{"compound": "Cr₂Zn₂CoNi", "space_group": "Amm2, orthorhombic", "method": "vdW-DF2", "conventional cell volume [Å³]": 154.6, "number of formula units Z": 2}
{"compound": "TlAu₃S₂", "space_group": "P-3m1, trigonal", "method": "DFT-HSE06", "volume of the conventional unit cell [Å³]": 168.7, "number of atoms in the cell": 6}